Calculated properties

Sr2YbNbO6 (P21/c)
functional: PBE0
unit-cell volume (20 atoms): 275.6 Å³

Tl2Se (P-3m1)
functional: HSE06 hybrid DFT
cell volume: 104.7 Å³
number of formula units Z: 1

BiSb7 (R3m)
functional: r²SCAN+D3(BJ)
cell volume (hexagonal axes): 753.9 Å³
number of atoms in the cell: 24

Hf$_{8}$Co$_{4}$Sn$_{3}$Sb (No. 8)
functional: r²SCAN+rVV10
cell volume: 613.2 Å³
number of formula units Z: 2